When orthorhombic MnFeAl₄ (Cmmm) is calculated with r²SCAN, the unit cell volume is 164.2 Å³ and the number of atoms in the cell is 12. When RuNi (C2/m) is calculated with DFT-LDA, the cell volume (Z = 4) is 93.45 Å³. When cubic Sc₃GaO (Pm3̄m) is calculated with GGA-PBEsol, the unit cell volume (Z = 1) is 79.60 Å³. When orthorhombic Ti₃Ir₂PdZnIn₂ (Amm2) is calculated with r²SCAN, the unit cell volume is 296.5 Å³, the number of atoms in the cell is 18 and the volume per atom is 16.47 Å³. When rhombohedral Mg₂LaNbO₆ (R3) is calculated with MACE-MPA-0 (machine-learned potential), the unit cell volume (hexagonal axes, Z = 3) is 375.4 Å³. We ran GGA-PBEsol on rock salt lead telluride (Fm3̄m) and found that its unit-cell volume is 267.5 Å³ and its number of atoms in the cell is 8. When BeZnGe2As4 (I-42m) is calculated with GGA-PBEsol, the conventional cell volume is 334.0 Å³ and the number of formula units Z is 2. When Mg6PdAg5 (P2/m) is calculated with r²SCAN, the unit cell volume is 211.6 Å³ and the number of formula units Z is 1. We ran HSE on perovskite YRuO₃ and found that its cell volume (20 atoms) is 227.5 Å³. When rock salt lead selenide is calculated with PET-OMat-S (machine-learned potential), the cell volume V (8 atoms) is 240.3 Å³. When rhombohedral LiMgTiOsO₆ (R3) is calculated with r2SCAN+U, the volume of the conventional unit cell (hexagonal axes) is 303.9 Å³ and the number of atoms in the cell is 30. When hexagonal barium rhodate (BaRhO₃) (P6₃/mmc) is calculated with r²SCAN, the cell volume is 143.0 Å³ and the number of atoms in the cell is 10. When tetragonal CsMn₂P₂ (I4/mmm) is calculated with MACE-MPA-0 (machine-learned potential), the cell volume V is 214.8 Å³ and the number of formula units Z is 2. When monoclinic Cu₂CdSnSe₃Te (Cm) is calculated with optB88-vdW, the conventional cell volume (Z = 2) is 427.1 Å³. When monoclinic Sr₂Mn₃O₅ (C2/m) is calculated with PBE+U, the volume of the unit cell is 283.6 Å³, the number of atoms in the cell is 20 and the volume per atom is 14.18 Å³. When monoclinic Cs₂Li₂CdF₆ (C2/m) is calculated with r²SCAN, the volume of the unit cell is 381.0 Å³ and the number of formula units Z is 2. We ran GGA-PBEsol on defect stannite zinc thiogallate and found that its unit cell volume is 286.6 Å³ and its number of formula units Z is 2. When Sr2Au4ZnAgAl4 (C2/m) is calculated with vdW-DF2, the unit cell volume is 554.5 Å³, the number of formula units Z is 2 and the volume per atom is 23.10 Å³. We ran r²SCAN on triclinic SrPb₂NdGaTi₃O₁₂ (P1) and found that its volume of the unit cell (40 atoms) is 482.0 Å³ and its volume per atom is 12.05 Å³. We ran GGA-PBEsol on orthorhombic AgTlTe (Pnma) and found that its cell volume (Z = 4) is 321.9 Å³. When monoclinic ordered NbAs₀.₂₅P₀.₇₅ (C2) is calculated with SevenNet-l3i5 (machine-learned potential), the conventional cell volume is 264.9 Å³ and the number of atoms in the cell is 16. When trigonal GaSc₂N₃ (P3̄m1) is calculated with GGA-PBEsol, the unit cell volume (6 atoms) is 63.57 Å³. We ran MS-B86bl on triclinic InAuAs₂ (P1̄) and found that its unit cell volume is 88.07 Å³, its number of formula units Z is 1 and its volume per atom is 22.02 Å³. We ran GGA-PBEsol on AgPd7Al8 (Cm) and found that its volume of the conventional unit cell (Z = 2) is 489.8 Å³. We ran rVV10 on trigonal ordered W₀.₅Mo₀.₅S₀.₅Te₁.₅ (P3m1) and found that its unit cell volume is 145.9 Å³ and its number of atoms in the cell is 6. We ran r2SCAN+rVV10 on monoclinic AgCu₂SbO₄ (P2/c) and found that its conventional cell volume (Z = 2) is 199.8 Å³. We ran r²SCAN on trigonal YTlGeBr₆ (P312) and found that its cell volume V (9 atoms) is 325.7 Å³. When cubic perovskite calcium stannate is calculated with DFT-LDA, the unit cell volume (5 atoms) is 63.21 Å³ and the volume per atom is 12.64 Å³. When Pt5Co4Pd (P4/m) is calculated with GGA-PBEsol, the unit-cell volume (Z = 1) is 135.0 Å³ and the volume per atom is 13.50 Å³. We ran PBE0 on tetragonal BaC2 (I4/mmm) and found that its cell volume V (6 atoms) is 138.2 Å³. We ran r²SCAN on tetragonal LiAlSiS₄ (I4̄) and found that its conventional cell volume is 298.2 Å³ and its number of formula units Z is 2. We ran PET-OMat-S (machine-learned potential) on tetragonal Cs₂HgSe₂ (I4/mmm) and found that its conventional cell volume is 499.1 Å³ and its number of formula units Z is 2.